DFT results

* Ba-Ca-Ir compound Ba2Ca6Ir (Fm-3m): r²SCAN net spin moment (with spin-orbit coupling) 0.85 μB per formula unit
* Ca-Au compound Ca4Au (Pm-3m): r²SCAN net spin moment (with spin-orbit coupling) 0.09 μB per formula unit
* actinium zinc germanide Ac3ZnGe (C2/m): r²SCAN net spin moment (with spin-orbit coupling) 0.73 μB per formula unit
* Sc-Hf compound Sc3Hf2 (C2/c): r²SCAN net spin moment (with spin-orbit coupling) 0.00 μB per formula unit
* Y-Hf-Ni compound YHf2Ni9 (R-3m): r²SCAN net spin moment (with spin-orbit coupling) 0.64 μB per formula unit
* Ce3HfO7 (Cmcm): r2SCAN+U net spin moment (with spin-orbit coupling) 1.97 μB per formula unit
* yttrium iridium silicide Y3Ir2Si2 (Pbcm): r²SCAN net spin moment (with spin-orbit coupling) 0.48 μB per formula unit